Computed values

rhombohedral BiAlO₃ in #161, electrons as charge carriers
functional: PBEsol on HSE06 bands with spin–orbit coupling
remark: The mobility isn't shown to be converged with the carriers' mesh of wavevectors; The power factor isn't converged with the carriers' mesh of wavevectors
carrier drift mobility in the a direction at room temperature: 73 cm²/(V s)
drift mobility along the c axis at room temperature: 69 cm²/(V s)

SrLaAg4 in Immm
functional: DFT-r2SCAN
bare intraband plasma frequency ħω_p: 4.20 eV
smallest principal value of unscreened ħω_p: 3.47 eV
lowest-energy plasmon: 9.23 eV
−ε1/ε2 at 633 nm: 0.90
solar absorptance at zero transmittance: 35 %
visible light transmittance of a 10 nm film: 43 %

zinc(0001) on a potassium bromide (110) substrate
functional: r²SCAN+rVV10 with HSE06 band edges
Schottky barrier Φn: 2.43 eV

Cs2Ni3S4 in P63/mmc, at 600 K
functional: r²SCAN+rVV10
cutoff frequency for 50% of the phonon heat transport in 100 nm grains: 48 cm^-1
cutoff frequency for 90% of the phonon heat transport in 100 nm grains: 170 cm^-1